1. Na4BaN2 (space group I4_1/amd, no. 141): PBE unit cell volume 627.0 Å³, number of formula units Z 4
2. KCeCl3 (space group Pnma, no. 62): r2SCAN+U conventional cell volume (20 atoms) 603.6 Å³, volume per atom 30.18 Å³
3. Ca3Ni4B4N3 (space group I4/mmm): r2SCAN unit-cell volume 311.4 Å³, number of formula units Z 2
4. KGaPo2 (space group I4/mcm, no. 140): r2SCAN+rVV10 cell volume V (16 atoms) 539.8 Å³
5. C6H8N2O (space group P21/c): r2SCAN+rVV10 conventional cell volume (Z = 4) 595.7 Å³
6. Na6ZnSn2 (space group C2/m, no. 12): r2SCAN unit cell volume 504.2 Å³, number of formula units Z 2
7. AgInMo2O8 (space group I-4): CHGNet 0.3.0 (machine-learned potential) cell volume V 313.3 Å³, number of formula units Z 2
8. zinc-blende HgSe (space group F-43m): Stillinger-Weber (force field) unit cell volume (Z = 4) 225.2 Å³
9. CeMo2Fe10 (space group Immm, no. 71): r2SCAN unit cell volume 358.0 Å³, number of atoms in the cell 26, volume per atom 13.77 Å³
10. Cu2AuBi (space group F-43m, no. 216): PET-MAD-S 1.6 (machine-learned potential) volume of the unit cell (Z = 4) 286.6 Å³
11. Sc5Al2N7 (space group C2/m, no. 12): PBEsol volume of the conventional unit cell 291.9 Å³, number of formula units Z 2
12. Cd3ZnTe2Se2 (space group Cmm2): PBEsol unit-cell volume (16 atoms) 468.5 Å³
13. paratellurite (TeO2): vdW-DF-cx unit-cell volume (12 atoms) 173.3 Å³, volume per atom 14.44 Å³
14. MnFeCo6 (space group P4/mmm): PBE unit cell volume (8 atoms) 88.25 Å³
15. ScMoN2 (space group R-3m, no. 166): SCAN+rVV10 conventional cell volume (hexagonal axes) 125.1 Å³, number of formula units Z 3
16. scheelite-type YVO4: r2SCAN unit cell volume 283.2 Å³, number of atoms in the cell 24